Calculated properties

VO [No. 59], start: r²SCAN by G0W0@r2SCAN => G₀W₀(r²SCAN) bandgap 2.34 eV, minimum spin-conserving direct band gap (r2SCAN+G0W0) 2.68 eV, splitting between majority- and minority-spin conduction band minima in r²SCAN-based G0W0 0.00 eV, VBM spin splitting from G0W0 with an r2SCAN starting point 0.00 eV